{"compound": "Fe2Ir4Au3", "space_group": "C2/m", "method": "DFT-LDA", "net spin moment [μB/atom]": 0.66}
{"compound": "InN", "space_group": "F-43m", "measured": "InN (wurtzite, P63mc): linear thermal expansion coefficient 3.8 10⁻⁶/K (298 K)", "method": "r2SCAN, quasi-harmonic to first order", "mean linear thermal expansion coefficient at 300 K from r2SCAN [×10⁻⁶ K⁻¹]": 3.8, "average linear thermal expansion coefficient from 300 to 1000 K calculated with r2SCAN [×10⁻⁶ K⁻¹]": 5.14, "r2SCAN-calculated mean Grüneisen constant at 300 K": 0.76, "constant-volume thermal pressure coefficient at 300 K from the r2SCAN functional [MPa/K]": 1.58}
{"compound": "Y6NiIn2", "space_group": "P-62m", "system": "Lu incorporated on the Y sublattice (14-fold site), site fraction 1/18", "method": "HSE06 hybrid DFT", "density of states N(E) averaged over approximately EF ± 0.4 eV [states/eV per atom]": 0.952}
{"compound": "YAlO3", "space_group": "Pnma", "system": "Al vacancy", "method": "r2SCAN with HSE06 band edges", "E_ZPL (electron capture, initial charge -2) [eV]": 5.52, "mean phonon energy ħω for electron capture at q = -2 [meV]": 60, "emission peak energy for radiative electron capture in charge state -2 [eV]": 4.41}